Calculated properties

With r2SCAN meta-GGA, we obtain for ZrRhIr2 intermetallic [P4/mmm, #123] a unit cell volume (Z = 1) of 61.48 Å³. Calculations on Zn3HgS2Te2 [P3m1, #156] with PET-OMAD-S (machine-learned potential) yield a cell volume V of 198.7 Å³, a number of formula units Z of 1 and a volume per atom of 24.84 Å³. With r2SCAN0, we obtain for hexagonal LaBr3 [P63/m, #176] a cell volume V of 253.4 Å³ and a number of formula units Z of 2. With DFT (PBEsol), we obtain for CaCuSe2 [P4/mmm] a unit-cell volume (Z = 1) of 89.27 Å³. With r2SCAN meta-GGA, we obtain for the scandium hafnium silicide ScHf5Si4 [P4/m, #83] a cell volume of 180.8 Å³ and a number of atoms in the cell of 10. Calculations on the cerium gadolinium palladium phosphide CeGdPd2P2 [P-3m1, #164] with r2SCAN meta-GGA yield a conventional cell volume (6 atoms) of 118.9 Å³. Calculations on Cr3Si [Pm-3n] with SCAN yield a unit cell volume (8 atoms) of 88.59 Å³. Calculations on Pt2Ir2SiGe3 [Pm] with PET-OMat-S (machine-learned potential) yield a unit cell volume (8 atoms) of 128.5 Å³. Calculations on ZnHgSeTe [Pmm2, #25] with PET-OMAD-S (machine-learned potential) yield a volume of the unit cell of 112.8 Å³ and a number of formula units Z of 1. With r2SCAN+rVV10, we obtain for In2IBr [Pmmn] a unit cell volume of 268.6 Å³, a number of formula units Z of 2 and a volume per atom of 33.58 Å³. Calculations on TiNi7 [P4/mmm] with r2SCAN meta-GGA yield a cell volume V of 87.76 Å³ and a number of atoms in the cell of 8. Calculations on the samarium cobalt germanide SmCo2Ge2 [I4/mmm, #139] with MACE-MPA-0 (machine-learned potential) yield a cell volume V of 163.3 Å³ and a number of formula units Z of 2. With r2SCAN meta-GGA, we obtain for MoW2GeSi5 [Cm, #8] a cell volume V of 246.4 Å³ and a number of atoms in the cell of 18. Calculations on the magnesium cobalt oxide Mg4CoO5 [I4/m, #87] with r2SCAN+U yield a unit cell volume (20 atoms) of 187.4 Å³. Calculations on Mn6Fe [R-3] with r2SCAN meta-GGA yield a volume of the conventional unit cell (hexagonal axes, 21 atoms) of 289.4 Å³. With r2SCAN meta-GGA, we obtain for HfVMnOs intermetallic [F-43m, #216] a conventional cell volume (16 atoms) of 232.1 Å³. With HSE06 hybrid DFT, we obtain for NiTiO3 [R3c] a unit cell volume (hexagonal axes) of 300.3 Å³, a number of formula units Z of 6 and a volume per atom of 10.01 Å³. With r2SCAN meta-GGA, we obtain for the tungsten technetium silicide WTc2Si [Fm-3m, #225] a unit cell volume (16 atoms) of 223.7 Å³. With r2SCAN meta-GGA, we obtain for ThFe2CAs [Cmcm] a conventional cell volume (20 atoms) of 307.0 Å³. With DFT (PBE), we obtain for Mg2GeSiO6 [R3, #146] a volume of the conventional unit cell (hexagonal axes, 30 atoms) of 286.5 Å³. Calculations on HfZrB2 [P4/mmm] with r2SCAN meta-GGA yield a conventional cell volume (4 atoms) of 57.63 Å³ and a volume per atom of 14.41 Å³. With PET-OMat-S (machine-learned potential), we obtain for VCo3Al2 intermetallic [P4/mmm, #123] a cell volume V of 70.90 Å³ and a number of atoms in the cell of 6. Calculations on the zirconium tin sulfide ZrSn3S8 [R-3m, #166] with r2SCAN+D3(BJ) yield a unit cell volume (hexagonal axes, 36 atoms) of 838.2 Å³ and a volume per atom of 23.28 Å³. Calculations on hexagonal ZnS with DFT (PBEsol) yield a unit cell volume (Z = 2) of 77.08 Å³.